Within PBEsol, L21 AlNbRu<sub>2</sub> is found to have a unit cell volume (16 atoms) of 229.7 Å³.

Within r2SCAN+rVV10, Ca<sub>3</sub>Ge<sub>5</sub>P<sub>6</sub>Sn (Cm, monoclinic) is found to have a cell volume (Z = 2) of 634.0 Å³.